r2SCAN+rVV10 run on B2MgO6Sr2 in C2/m finished: bulk elastic modulus = 114 GPa
r2SCAN+U run on CrNa4O6Sb in C2 finished: bulk elastic modulus = 103 GPa
r2SCAN run on AlAuGa2La in Imm2 finished: bulk elastic modulus = 91 GPa
r2SCAN run on Ba5In4 in C2/m finished: bulk elastic modulus = 20 GPa
PET-MAD-S 1.6 (machine-learned potential) run on Sn2PbCdS4 in P4/mmm finished: bulk elastic modulus = 58 GPa
SevenNet-0 (machine-learned potential) run on strontium aluminate in P2_1/m finished: bulk elastic modulus = 137 GPa
PET-OMat-S (machine-learned potential) run on AsRuSb in Pmn2_1 finished: bulk elastic modulus = 126 GPa
revPBE, under hydrostatic pressure run on Mn3O4 in I41/amd finished: bulk elastic modulus = 96 GPa; vs expt.: bulk modulus = 137 GPa (hausmannite, powder, isothermal, K' assumed 4, diamond anvil cell XRD)